Calculated properties

r²SCAN run on Ca2Pt3Zn [R-3m] finished: intensity reflection coefficient at 450 nm = 51 %, intensity reflection coefficient at 550 nm = 52 %, intensity reflection coefficient at 633 nm = 53 %, intensity reflection coefficient at 650 nm = 55 %